Simulation summary

When MoAg4 [I4/mmm] is calculated with PBEsol+DMFT, the electronic specific heat coefficient is 6.965 mJ/(mol K²).

When Zr2TiCo3Cu6 [Fmmm] is calculated with PBEsol+DMFT, the electronic specific heat coefficient is 10.57 mJ/(mol K²).

When WPd3 [P6_3/mmc] is calculated with PBEsol+DMFT, the electronic specific heat coefficient is 7.676 mJ/(mol K²).

We ran PBEsol+DMFT on ZrTiAs2Te2 [Imm2] and found that its electronic specific heat coefficient is 1.716 mJ/(mol K²).